First-principles data

C3 Si1 Ta3 Ti1 [Cm, No. 8] by PET-OMat-S (machine-learned potential) → unit cell volume 214.9 Å³, number of atoms in the cell 16, volume per atom 13.43 Å³
Ni2 Sn1 [P6₃/mmc, No. 194] by r²SCAN → volume of the unit cell (6 atoms) 81.90 Å³, volume per atom 13.65 Å³
ZnIn2TiO6 [R3] by r²SCAN → volume of the unit cell (hexagonal axes, Z = 3) 347.1 Å³, volume per atom 11.57 Å³
Cu3 Nb1 [Fm-3m, No. 225] by TM → cell volume V (Z = 4) 208.0 Å³
In1 N4 Sc1 Zr2 [Cmmm, No. 65] by GGA-PBEsol → volume of the unit cell 189.5 Å³, number of formula units Z 2
Cs1 F6 Ge1 K1 [C2, No. 5] by SevenNet-l3i5 (machine-learned potential) → conventional cell volume (18 atoms) 399.3 Å³, volume per atom 22.18 Å³
rock-salt NaF [Fm-3m] by DFT-LDA → unit cell volume (Z = 4) 91.39 Å³
Mo2 N1 [P4₂/mnm, No. 136] by r²SCAN → cell volume V 74.46 Å³, number of atoms in the cell 6, volume per atom 12.41 Å³
PtFe4Ni3 [C2] by r²SCAN → unit cell volume (16 atoms) 191.5 Å³
SeO2 [P41212] by MACE-MPA-0 (machine-learned potential) → cell volume (12 atoms) 196.7 Å³
Pt2 S1 Se1 Te2 [Cm, No. 8] by rVV10 → unit cell volume (12 atoms) 276.7 Å³
Se [C2/m, No. 12] by PET-OMat-S+D3(BJ) (machine-learned potential) → unit cell volume (16 atoms) 437.0 Å³
Zr3CN2 [Cm] by BLYP → cell volume V 159.7 Å³, number of atoms in the cell 12
Ag3 Co2 Cu1 Sn2 [Amm2, No. 38] by CHGNet 0.3.0 (machine-learned potential) → unit cell volume 266.1 Å³, number of formula units Z 2
Ca2 Ge1 Pd1 [Amm2, No. 38] by GGA-PBEsol → unit cell volume 195.0 Å³, number of atoms in the cell 8
TbB2C2 [P4/mbm] by r²SCAN → unit-cell volume 102.6 Å³, number of formula units Z 2